First-principles data

| crystal | symmetry | system | theory | remark | result |
|---|---|---|---|---|---|
| β-GeS$_2$ | P2$_1$/c | Ge vacancy (V$_{\mathrm{Ge}}$), crystallographic site 4e, x/a = 0.34, y/b = 0.5, z/c = 0.7 | r2SCAN+rVV10 with HSE06 band edges | further charges may be stable | double donor level (1+/2+) above E$_v$ 0.84 eV; double donor level (1+/2+) below E$_c$ 2.63 eV; donor level (0/1+) above E$_v$ 1.05 eV; donor level (0/1+) below E$_c$ 2.42 eV; transition level (2−/0) above E$_v$ 2.31 eV; transition level (2−/0) below E$_c$ 1.16 eV |
| chalcopyrite AgInSe2 | I-42d | Ag vacancy | DFT-HSE06 | - | acceptor level (1−/0) above E$_v$ 0.05 eV; acceptor level (1−/0) below E$_c$ 0.88 eV |
| m-HfO$_2$ | - | Lu substituting for Hf complexed with N substituting for O (Lu$_{\mathrm{Hf}}$–N$_{\mathrm{O}}$) | PBE0 | the host may rearrange around Lu_Hf–N_O(+5); Lu_Hf–N_O(+5) may not be converged; the host may rearrange around Lu_Hf–N_O(+4) | transition level (4+/5+) above E$_v$ 0.76 eV |
| rhombohedral MgS | R3m | Fe substituting for Mg (Fe$_{\mathrm{Mg}}$), Wyck. 3a, frac. coords. 0 0 0 | r2SCAN with HSE06 band edges | - | donor level (0/1+) above E$_v$ 1.80 eV; donor level (0/1+) below E$_c$ 2.73 eV; acceptor level (1−/0) above E$_v$ 4.05 eV; acceptor level (1−/0) below E$_c$ 0.48 eV |